Ti2ON2 (P1); r²SCAN; effective mass of electrons 0.91 m_0
CdS (cadmium(II) sulfide) (R3m), under uniaxial strain of +3% in the [1-100] direction, other dimensions fixed; r²SCAN; effective mass of electrons 0.15 m_0 [observed: unstrained CdS (P63mc): electron mass 0.2 m_e (0 K)]
Cd4STe3 (I-42m); PBEsol; effective mass of electrons 0.06 m_0
EuGa2(SeO3)4 (P2/m); r²SCAN; effective mass of electrons 0.66 m_0
AsCoO4 (I41md); r²SCAN+U; effective mass of electrons 0.77 m_0
CaCd2Te4Zn (I-4); r²SCAN; effective mass of electrons 0.16 m_0
AcF2I (P-3m1); r²SCAN+rVV10; effective mass of electrons 0.79 m_0
K4Nb8O34P4Si (P-4m2); r²SCAN; effective mass of electrons 7.20 m_0
CdGeNa2S4 (I-4); r²SCAN+rVV10; effective mass of electrons 0.33 m_0
InS6Sc3 (R3); LDA; effective mass of electrons 0.68 m_0
RbAg2MnCl6 (P-1); r²SCAN+U+rVV10; effective mass of electrons 13.00 m_0
Ba2SrUO6 (P21/c), carriers: electrons; HSE06 with spin-orbit coupling where it matters, over all directions (remark: or more); effective mass of electrons 50.00 m_0
CsTlSnBr6 (P312); r²SCAN+rVV10; effective mass of electrons 1.90 m_0
Br8PtSr2 (C2/m); r²SCAN+rVV10; effective mass of electrons 0.85 m_0
CrMnO6Y2 (P21/c); r²SCAN+U; effective mass of electrons 8.00 m_0
CsHgPrSe3 (Cmcm); r²SCAN+rVV10; effective mass of electrons 0.29 m_0
AlCaKTe3 (Cmcm); r²SCAN+rVV10; effective mass of electrons 0.34 m_0
MgInGaO4 (Imma); r²SCAN; effective mass of electrons 0.27 m_0
InO8P2Sb (C2/m); r²SCAN; effective mass of electrons 0.63 m_0
Ba4PuN5 (I4); r²SCAN; effective mass of electrons 14.00 m_0
InS (P63/mmc), at 4 GPa; r²SCAN+D3(BJ); effective mass of electrons 0.17 m_0 [observed: InS (orthorhombic, Pnnm) at ambient pressure: electron mass 0.4 m_e]
BaTiF6 (Fm-3m); SCAN+rVV10 (remark: doubtful); effective mass of electrons 5.33 m_0
GaPSSe3 (P1); PBEsol; effective mass of electrons 0.65 m_0
AgBiOSe (P4/nmm); rMGGAC; effective mass of electrons 0.22 m_0